First-principles data

With r2SCAN+rVV10, we obtain for the (101) face of Ba3SnO (space group No. 74) a surface energy of 0.75 J/m2. With r²SCAN, we obtain for the (111) face of ThAuPb (space group No. 216) a surface energy of 0.91 J/m2.